Calculated properties

KO$_{3}$At in R3c by r2SCAN => cell volume V (hexagonal axes, 30 atoms) 501.8 Å³
wurtzite-stannite MgCu$_{2}$SiS$_{4}$ by HSE06 => unit cell volume (Z = 2) 303.6 Å³
LuSc3Au4Sn4 in P-43m by PET-OMAD-S (machine-learned potential) => unit-cell volume (12 atoms) 269.2 Å³
TiWN$_{2}$ in P4/mmm by PET-OMat-S (machine-learned potential) => unit cell volume (Z = 1) 39.83 Å³